Calculated properties

MoAlGe (space group P3$_{2}$12) by r2SCAN meta-GGA -> absorption of a small sphere in water (400 to 700 nm) 7.8 μm²/μm³, absorption of a small sphere in water (700 to 1350 nm) 3.8 μm²/μm³